Simulation summary

[r2SCAN+rVV10] sodium europium iodide (Na3EuI6) (C2, monoclinic): heat of formation = -1.42 eV per atom
[r2SCAN] Ca2RhCu2 intermetallic (Immm, orthorhombic): heat of formation = -0.25 eV per atom
[LDA] platinum nickel phosphide (Pt5NiP) (P4/mmm, tetragonal) (remark: doubtful: it includes the strain energy of another functional's geometry): heat of formation = -0.21 eV per atom
[PBEsol] rubidium sodium zinc phosphide (RbNaZn2P2) (P-3m1, trigonal): heat of formation = -0.41 eV per atom
[r2SCAN] AcPtAl4Si2 (P4/mmm): heat of formation = -0.68 eV per atom
[HSE06] CaAl2Bi2 intermetallic (R-3m, rhombohedral): heat of formation = -0.33 eV per atom
[r2SCAN+rVV10] PaBrCl4 (Pnnm, orthorhombic): heat of formation = -1.96 eV per atom
[r2SCAN+rVV10] CrSbS4 (C2/m, monoclinic): heat of formation = -0.57 eV per atom
[r2SCAN] Sc2Al intermetallic (I4/mmm, tetragonal): heat of formation = -0.31 eV per atom
[PBEsol] Cd3MgSTe3 (P3m1, trigonal): heat of formation = -0.52 eV per atom
[PBEsol] Ta4Co7RuAl4 intermetallic (P-43m, cubic): heat of formation = -0.48 eV per atom
[r2SCAN] Sc2MnNi3 intermetallic (P63/mmc, hexagonal): heat of formation = -0.43 eV per atom
[r2SCAN] MgNiGe2O6 (C2/c, monoclinic): heat of formation = -1.95 eV per atom
[r2SCAN+rVV10] BiCrBPTe6 (P1, triclinic): heat of formation = -0.18 eV per atom
[r2SCAN] scandium sulfide (Sc2S) (Pnma, orthorhombic): heat of formation = -1.33 eV per atom
[r2SCAN] Sc5CO5 (C2/m, monoclinic): heat of formation = -3.09 eV per atom
[vdW-DF-C09] K3CrMo2O6 (C2/m) (remark: not the ground state; doubtful: it includes the strain energy of another functional's geometry): heat of formation = -1.93 eV per atom
[r2SCAN] InAl2GaN3As (Pm, monoclinic): heat of formation = -0.69 eV per atom
[r2SCAN] niobium vanadium ruthenium antimonide (NbVRu2Sb2) (Pm, monoclinic): heat of formation = -0.41 eV per atom
[PBEsol] Ba3Sr3Zn2CdGe3 (Imm2, orthorhombic): heat of formation = -0.41 eV per atom
[r2SCAN+D4] SbO2(OH) (P-1, triclinic): heat of formation = -1.32 eV per atom
[r2SCAN0] CsBa2Sr4Ca2H5S6 (I4/mmm, tetragonal): heat of formation = -1.73 eV per atom
[r2SCAN] Fe2CoAl8 intermetallic (C2/m, monoclinic): heat of formation = -0.18 eV per atom
[r2SCAN] CsY(CO3)2 (C2/c): heat of formation = -2.30 eV per atom